Task: estimate the r2SCAN+U result for KBaUO4 (potassium barium uranium oxide) (space group I4mm).
Answer: hull distance 0.0 meV atom⁻¹ and ρ 6.20 g/cm³

Q: What does r²SCAN give for the Ba-Co-Ga compound BaCoGa2 (space group P2_1/m)?
A: The b lattice parameter is 7.050 angstrom, the lattice constant c is 6.338 angstrom, the ρ is 6.439 g/cm³, the average nearest-neighbor distance ⟨d_NN⟩ is 2.625 angstrom and the average nearest-neighbor distance around Co (CN = 6) is 2.461 angstrom.